Computed values

- SrCu2O2 (space group I41/amd), temperature: 300: PET-MAD, anharmonic (SCPH), on a structure that the potential relaxed and DFT didn't static ω_min in the supercell (SCPH, ML potential, T = 300 K) 35 cm⁻¹, lowest static phonon frequency among unit-cell-doubling modes at 300 K from SCPH using a machine-learning interatomic potential 50 cm⁻¹, static ω(Γ) of the lowest optical mode, if IR-active, at T = 300 K (SCPH, MLIP) 58 cm⁻¹, anharmonicity measure σ including zero-point motion at 300 K from SCPH with a machine-learned potential 0.27, SCPH phonon free energy at 300 K using a machine learning interatomic potential -2.7 meV/atom, temperature above which the structure is dynamically stable by SCPH with a machine-learning interatomic potential 0.0 K